DFT results

HSE06, with a core hole predicts that Hf3Sb2O9 in C2 (element: O) has a range of the O 1s binding energies over the sites in HSE06 of 0.90 eV.
DFT-r2SCAN predicts that Zn2PtBa in #160 has an elastic constant (C11) of 118 GPa, an elastic constant (C12) of 68.9 GPa, an elastic constant (C13) of 25.4 GPa, an elastic constant (C33) of 83.8 GPa, an elastic constant (C44) of 10.9 GPa and an elastic constant (C14) of -1.8 GPa.
DFT-r2SCAN predicts that the ZrBa5N4F2(010) surface in #38 (terminated by F over 2 Ba, from the bulk band edges) (remark: The ionisation energy lies outside the usual range, so it may be wrong) has a surface electron affinity of 0.2 eV.
DFT-r2SCAN predicts that Au11Sc3 in #71 has an interband ε2 (3 eV) of 12 and an interband ε2 (5 eV) of 7.0.